Calculations on ScNi<sub>2</sub>Al<sub>2</sub> (P4/nmm) with PBEsol+DMFT yield a linear specific heat coefficient γ of 7.430 mJ/(mol K²).
Calculations on Ti<sub>3</sub>Nb<sub>3</sub>Pt<sub>2</sub> (R32) with PBEsol+DMFT yield a linear specific heat coefficient γ of 12.176 mJ/(mol K²).
Calculations on Hf<sub>2</sub>VCN<sub>2</sub> (Cm) (cell parameters taken from Nb<sub>2</sub>VCN<sub>2</sub>) with PBEsol+DMFT yield a linear specific heat coefficient γ of 13.716 mJ/(mol K²).
With PBEsol+DMFT, we obtain for CoPt<sub>3</sub> (R-3m) a linear specific heat coefficient γ of 65.60 mJ/(mol K²).